At the a learned potential, harmonic, on a structure that the potential relaxed and DFT didn't level, BiIrWO6 in Pna21 shows a MLIP ratio of the top to the bottom of the first phonon gap (1 if gapless) of 1.02, an EZP (ML potential) of 67.3 meV/atom and a vibrational entropy at 298 K from a machine-learning potential of 188.1 J/(mol K).
At the a learned potential, harmonic, on a structure that the potential relaxed and DFT didn't level, orthorhombic SiH3Cl in Cmc2_1, #36 shows a MLIP ratio of the top to the bottom of the first phonon gap (1 if gapless) of 3.2, an EZP (ML potential) of 150.7 meV/atom and a vibrational entropy at 298 K from a machine-learning potential of 108.0 J/(mol K).
At the a learned potential, harmonic, on a structure that the potential relaxed and DFT didn't level, hexagonal gold indium antimonide Au3InSb2 in P-62m, #189 shows a MLIP ratio of the top to the bottom of the first phonon gap (1 if gapless) of 1, an EZP (ML potential) of 17.1 meV/atom and a vibrational entropy at 298 K from a machine-learning potential of 291.6 J/(mol K).
According to a learned potential, harmonic, on a structure that the potential relaxed and DFT didn't, monoclinic Li2FeSiO4 in P2_1, #4 has a MLIP ratio of the top to the bottom of the first phonon gap (1 if gapless) of 1.24, an EZP (ML potential) of 83.0 meV/atom and a vibrational entropy at 298 K from a machine-learning potential of 121.6 J/(mol K).
According to a learned potential, harmonic, on a structure that the potential relaxed and DFT didn't, SeO2 in Cmce has a MLIP ratio of the top to the bottom of the first phonon gap (1 if gapless) of 1.42, an EZP (ML potential) of 70.1 meV/atom and a vibrational entropy at 298 K from a machine-learning potential of 67.5 J/(mol K). Measurements on SeO2 (P42/mbc) find a standard entropy of 66.72 J/(mol K) (298 K).
At the PET-MAD, harmonic, on a structure that the potential relaxed and DFT didn't level, tetragonal cesium cadmium arsenide CsCd4As3 in P4/mmm, #123 (element: Cs) shows a MLIP ratio of the top to the bottom of the first phonon gap (1 if gapless) of 1, an EZP (ML potential) of 18.4 meV/atom, a vibrational entropy at 298 K from a machine-learning potential of 379.2 J/(mol K), a MLIP-predicted mean cesium phonon frequency of 51 cm^-1, a force constant averaged over Cs atoms (ML potential) of 22 N/m and a single-axis rms vibrational amplitude of cesium at 0 K with a machine learning interatomic potential of 0.0513 Å.
According to a learned potential, harmonic, on a structure that the potential relaxed and DFT didn't, tetragonal LaAgOSe in P4/nmm, #129 (element: Ag) has a MLIP ratio of the top to the bottom of the first phonon gap (1 if gapless) of 1.43, an EZP (ML potential) of 34.3 meV/atom, a vibrational entropy at 298 K from a machine-learning potential of 139.6 J/(mol K), a MLIP-predicted mean silver phonon frequency of 84 cm^-1 and a single-axis rms vibrational amplitude of silver at 298 K with a machine learning interatomic potential of 0.126 Å.
At the PET-MAD, harmonic (on a structure that the potential relaxed and DFT didn't) level, tetragonal barium cadmium thallium hydride BaCdTlH in P4/nmm, #129 shows a MLIP ratio of the top to the bottom of the first phonon gap (1 if gapless) of 4.6, an EZP (ML potential) of 40.0 meV/atom, a vibrational entropy at 298 K from a machine-learning potential of 168.0 J/(mol K) and a harmonic vibrational heat capacity at T = 298 K using a machine-learning force field (MLFF) of 85.6 J/(mol K).
According to a learned potential, harmonic, on a structure that the potential relaxed and DFT didn't, orthorhombic potassium copper silicide K3CuSi4 in Ama2, #40 has a MLIP ratio of the top to the bottom of the first phonon gap (1 if gapless) of 1.38, an EZP (ML potential) of 32.9 meV/atom and a vibrational entropy at 298 K from a machine-learning potential of 289.6 J/(mol K).
According to a learned potential, harmonic, on a structure that the potential relaxed and DFT didn't, tetragonal hafnium tantalum germanide Hf2TaGe2 in P4/mbm, #127 (element: Ge) has a MLIP ratio of the top to the bottom of the first phonon gap (1 if gapless) of 1.27, an EZP (ML potential) of 30.2 meV/atom, a vibrational entropy at 298 K from a machine-learning potential of 169.0 J/(mol K), a MLIP-predicted mean germanium phonon frequency of 212 cm^-1 and a single-axis rms vibrational amplitude of germanium at 298 K with a machine learning interatomic potential of 0.060 Å.
At the a learned potential, harmonic, on a structure that the potential relaxed and DFT didn't level, rhombohedral K-Au compound K3Au4 in R-3m, #166 shows a MLIP ratio of the top to the bottom of the first phonon gap (1 if gapless) of 1, an EZP (ML potential) of 17.3 meV/atom and a vibrational entropy at 298 K from a machine-learning potential of 337.4 J/(mol K).
According to a learned potential, harmonic, on a structure that the potential relaxed and DFT didn't, rhombohedral ordered Hf0.5Ti0.5N in R-3m, #166 has a MLIP ratio of the top to the bottom of the first phonon gap (1 if gapless) of 1.74, an EZP (ML potential) of 67.7 meV/atom and a vibrational entropy at 298 K from a machine-learning potential of 37.0 J/(mol K).
According to a learned potential, harmonic, on a structure that the potential relaxed and DFT didn't, trigonal HgTlSi5As3 in P3m1, #156 has a MLIP ratio of the top to the bottom of the first phonon gap (1 if gapless) of 1.25, an EZP (ML potential) of 41.4 meV/atom and a vibrational entropy at 298 K from a machine-learning potential of 341 J/(mol K).
According to a learned potential, harmonic, on a structure that the potential relaxed and DFT didn't, Rb6V11O28 in P1 has a MLIP ratio of the top to the bottom of the first phonon gap (1 if gapless) of 1.02, an EZP (ML potential) of 67.9 meV/atom and a vibrational entropy at 298 K from a machine-learning potential of 1022 J/(mol K).
According to a learned potential, harmonic, on a structure that the potential relaxed and DFT didn't, monoclinic Te4O11F2 in C2, #5 has a MLIP ratio of the top to the bottom of the first phonon gap (1 if gapless) of 1.14, an EZP (ML potential) of 80.4 meV/atom and a vibrational entropy at 298 K from a machine-learning potential of 260 J/(mol K).
According to PET-MAD, harmonic (on a structure that the potential relaxed and DFT didn't), monoclinic ordered CsAgLaBr0.5Cl4.5 in C2, #5 (element: Ag) has a MLIP ratio of the top to the bottom of the first phonon gap (1 if gapless) of 1, an EZP (ML potential) of 21.0 meV/atom, a vibrational entropy at 298 K from a machine-learning potential of 362.4 J/(mol K), a harmonic vibrational heat capacity at T = 298 K using a machine-learning force field (MLFF) of 193.6 J/(mol K), a MLIP-predicted mean silver phonon frequency of 54 cm^-1 and a single-axis rms vibrational amplitude of silver at 298 K with a machine learning interatomic potential of 0.271 Å.
According to PET-OMat, harmonic (on a structure that the potential relaxed and DFT didn't), tetragonal ZrOTe in P4/nmm, #129 has a MLIP ratio of the top to the bottom of the first phonon gap (1 if gapless) of 1.09, an EZP (ML potential) of 41.9 meV/atom, a vibrational entropy at 298 K from a machine-learning potential of 91.2 J/(mol K) and a harmonic vibrational heat capacity at T = 298 K using a machine-learning force field (MLFF) of 66.0 J/(mol K).
At the a learned potential, harmonic, on a structure that the potential relaxed and DFT didn't level, Li2RhSi3 in P63/mmc (element: Si) shows a MLIP ratio of the top to the bottom of the first phonon gap (1 if gapless) of 1.07, an EZP (ML potential) of 49.0 meV/atom, a vibrational entropy at 298 K from a machine-learning potential of 135.0 J/(mol K), a MLIP-predicted mean silicon phonon frequency of 281 cm^-1 and a single-axis rms vibrational amplitude of silicon at 298 K with a machine learning interatomic potential of 0.078 Å.
At the PET-MAD, harmonic (on a structure that the potential relaxed and DFT didn't) level, tetragonal LiSr2NTe in P4/mmm, #123 (element: Sr) shows a MLIP ratio of the top to the bottom of the first phonon gap (1 if gapless) of 1.13, an EZP (ML potential) of 35.3 meV/atom, a vibrational entropy at 298 K from a machine-learning potential of 165.5 J/(mol K), a harmonic vibrational heat capacity at T = 298 K using a machine-learning force field (MLFF) of 114.0 J/(mol K), a MLIP-predicted mean strontium phonon frequency of 116 cm^-1 and a single-axis rms vibrational amplitude of strontium at 298 K with a machine learning interatomic potential of 0.097 Å.
According to PET-MAD, harmonic (on a structure that the potential relaxed and DFT didn't), GeNF in Iba2 (element: N) has a MLIP ratio of the top to the bottom of the first phonon gap (1 if gapless) of 1.6, an EZP (ML potential) of 75.5 meV/atom, a vibrational entropy at 298 K from a machine-learning potential of 61.5 J/(mol K), a harmonic vibrational heat capacity at T = 298 K using a machine-learning force field (MLFF) of 53.4 J/(mol K) and a MLIP-predicted mean nitrogen phonon frequency of 625 cm^-1.
According to a learned potential, harmonic, on a structure that the potential relaxed and DFT didn't, tetragonal calcium gold germanide CaAu2Ge2 in I4/mmm, #139 (element: Ca) has a MLIP ratio of the top to the bottom of the first phonon gap (1 if gapless) of 1.45, an EZP (ML potential) of 22.4 meV/atom, a vibrational entropy at 298 K from a machine-learning potential of 220.5 J/(mol K), a MLIP-predicted mean calcium phonon frequency of 140 cm^-1 and a single-axis rms vibrational amplitude of calcium at 298 K with a machine learning interatomic potential of 0.112 Å.
At the PET-MAD, harmonic (on a structure that the potential relaxed and DFT didn't) level, hexagonal Na-Zr-Zn compound NaZr2Zn6 in P6/mmm, #191 shows a MLIP ratio of the top to the bottom of the first phonon gap (1 if gapless) of 1, an EZP (ML potential) of 26.7 meV/atom, a vibrational entropy at 298 K from a machine-learning potential of 330.3 J/(mol K) and a harmonic vibrational heat capacity at T = 298 K using a machine-learning force field (MLFF) of 215.1 J/(mol K).